crystal  symmetry  method  mean combined spin moment of each Cr atom and the polarization it induces [μ_B]
CrLuBa3S6  R-3c  r2SCAN+rVV10  3